* AgSr (#62): r2SCAN phonon energy at which the cumulative resistivity at 77 K reaches 50% of its total 8.8 meV